Ba2La2Bi2P (space group I4/mmm) by r2SCAN+rVV10 → electronic density of states N(EF) with SO coupling 0.65 per eV per atom
Mg3GeN (space group Pm-3m, cubic) by r2SCAN → interband part of Im ε(ω) at a photon energy of 3 eV 4.7, interband part of Im ε(ω) at a photon energy of 5 eV 10
CaNi2O(PO4)2 (space group Pnma, orthorhombic) by HSE06 → maximum absolute local magnetic moment on Ni (atomic-sphere integration) 1.32 μB, maximum absolute local magnetic moment on O (atomic-sphere integration) 0.28 μB
lithium iridium silver hydride (Li2IrAgH6) (space group P-3m1, trigonal) by r2SCAN → electron band mass 0.50 m_0